DFT results

- GaAlSe3 (gallium aluminum selenide) [Cmc21]: r2SCAN and r2SCAN+rVV10 (remark: signs depend on the cell's orientation) ions' part of the Pockels coefficient (r33) -0.81 pm/V, ions' part of the Pockels coefficient (r23) 0.67 pm/V, ions' part of the Pockels coefficient (r42) -0.01 pm/V, ions' part of the Pockels coefficient (r13) -0.07 pm/V, ions' part of the Pockels coefficient (r51) -0.13 pm/V
- TaPd9Sn2 intermetallic [P4/mmm]: r²SCAN colour CIELAB (L*) 84, colour CIELAB (a*) -3, colour CIELAB (b*) 5, colour CIELAB (C*) 6
- Sr3Pd3Ga intermetallic [C2/m]: r²SCAN (remark: metallic, and in good metals electrons carry most of the heat) bulk over shear modulus 2.19, longitudinal sound speed 3.44 km/s, transverse sound speed 1.83 km/s, mean sound speed 2.05 km/s, Debye temperature 207 K, minimum lattice thermal conductivity 0.46 W/(m K)
- MgB (magnesium boride) [R-3m]: r2SCAN+rVV10 rms displacement along one axis at 0 K (Mg) 0.055 Å, rms displacement along one axis at 0 K (B) 0.055 Å
- Ba2Fe6O11 (barium iron oxide) [P321]: r2SCAN+U calculated least direct gap 3.06 eV
- α-N4Si3, cadmium-on-silicon substitution: the study of a defect (r2SCAN, along one configuration coordinate) width of the defect's emission band at half its height, at 300 K 0.64 eV, defect's Huang-Rhys factor 7.8
- Ga3O7P [R3m], magnesium-on-gallium substitution: r2SCAN with HSE06 band edges (remark: further charges may be stable) transition level above valence band (0/-1) 1.87 eV, transition level below conduction band (0/-1) 3.56 eV
- TiIrCoIn [F-43m]: GGA-PBEsol elastic constant C12 176.1 GPa, elastic constant C44 93.59 GPa, largest spin moment on one atom 0.992 μB, Poisson's ratio (Hill average) 0.356, longitudinal speed of sound in a polycrystal 4.937 km/s, transverse speed of sound in a polycrystal 2.335 km/s
- Cs2CdMnCl6 (cesium cadmium manganese chloride) [Fm-3m]: r2SCAN+U+rVV10 electrons per atom (filled shells, Cl 3p) 5.7, band centre from the valence band top (filled shells, Cl 3p) -2.13 eV
- a-HfO2-TiO2 (molar ratio 76:24): r2SCAN+rVV10 (remark: a learned potential made the glass) electronic dielectric constant 4.62, static dielectric constant 20.9
- BaPd6Au6 intermetallic [Immm]: r²SCAN states at the Fermi level per eV per atom of its element (Ba 5d) 0.21, states at the Fermi level per eV per atom of its element (Pd 4d) 0.62, states at the Fermi level per eV per atom of its element (Au 5d) 0.12
- BaCaLi4N6Si2Sr [C2]: r²SCAN bulk modulus 97 GPa